DFT results

Within hybrid DFT (HSE06), ordered Sn₀.₈₇₅Ge₀.₁₂₅ (#8) (at 2 GPa) is found to have a near-Fermi-level density of states (DOS, window half-width ≈ 0.2 eV) of 0.027 states/eV per atom.

A Ge monovacancy (V_{Ge}) in Ge₂ON₂ (#36) (in equilibrium with the phases into which the crystal would decompose) was studied in r2SCAN with HSE06 band edges (remark: further charges may be stable), where its formation energy in the +2 charge state with the Fermi level at the valence band maximum equals 4.10 eV, its formation energy in the +1 charge state with the Fermi level at the valence band maximum equals 5.28 eV, its formation energy in the 0 charge state with the Fermi level at the valence band maximum equals 6.80 eV, its formation energy in the -1 charge state with the Fermi level at the valence band maximum equals 10.18 eV, its formation energy in the -2 charge state with the Fermi level at the valence band maximum equals 13.44 eV and its formation energy in the -3 charge state with the Fermi level at the valence band maximum equals 17.61 eV.

Within HSE06+SOC, holes in open-framework Si (Si24) (Cmcm) is found to have an absolute Seebeck coefficient S(T = 900 K) at doping level N = 1e+18 cm⁻³ of 517 uV/K, an absolute Seebeck coefficient S(T = 900 K) at doping level N = 1e+19 cm⁻³ of 340 uV/K and an absolute Seebeck coefficient S(T = 900 K) at doping level N = 1e+20 cm⁻³ of 156 uV/K.

Within BEEF-vdW, Y2La2O (P4/mmm) is found to have a near-Fermi-level density of states (DOS, window half-width ≈ 0.2 eV) of 1.373 states/eV per atom.